Simulation summary

Task: estimate the r2SCAN meta-GGA result for the 151Eu Mössbauer spectrum of EuNpN3 (Imma).
Answer: δ_IS (Eu, rel. to EuF3) -4.5 mm/s

Q: What does r2SCAN meta-GGA give for the Mössbauer signal from 151Eu nuclei in Eu(SO4)(OH) (P21/c)?
A: The δ_IS (Eu, rel. to EuF3) is 0.6 mm/s.